Au5PbGe (space group P4/mmm, No. 123) by PBEsol -> conventional cell volume (Z = 1) 135.4 Å³
Pr3AlC (space group Pm-3m) by SevenNet-l3i5 (machine-learned potential) -> conventional cell volume 136.7 Å³, number of formula units Z 1, volume per atom 27.35 Å³
BN (space group P63/mmc) by LDA -> conventional cell volume (Z = 2) 34.82 Å³
Ga2ScN3 (space group Cm, No. 8) by PBE -> conventional cell volume (24 atoms) 304.7 Å³